First-principles data

GGA-PBEsol predicts that ordered Cs₀.₅K₀.₅InCl₃ (space group R3, no. 146) has an average high-frequency dielectric constant of 3.784 and an orientationally averaged refractive index in the long-wavelength limit of 1.945.